Ga₂Mg₃P₄ (space group C2/c), at 6 gigapascals; PET-MAD-S 1.6 (machine-learned potential); cell volume per atom: 18.3 A^3/atom
C16H13ClFN3O2S (space group P-1); DFT-HSE06; theoretical lowest direct bandgap: 2.61 eV; theoretical band gap in the presence of spin-orbit coupling: 2.61 eV
H₂O₂PRb (space group Pnma), electron trapped by its own lattice distortion; DFT-r2SCAN; stabilisation energy of the self-trapped state: 1.22 eV; trap level below the conduction band edge: 3.89 eV; lattice deformation energy: 2.67 eV; hopping activation energy E_a: 0.73 eV
C₉GeSi₈ (space group I-4m2); r2SCAN, from the elastic constants; v_L (polycrystal): 11.69 km/s; transverse elastic wave velocity v_t of the polycrystalline material: 7.46 km/s; Debye temperature θ_D calculated from elastic constants: 1104 K